When rhombohedral LaClAt2 [R3m, #160] is calculated with PET-MAD-S 1.6+D3(BJ) (machine-learned potential), the cell volume V (hexagonal axes) is 472.4 Å³ and the number of atoms in the cell is 12.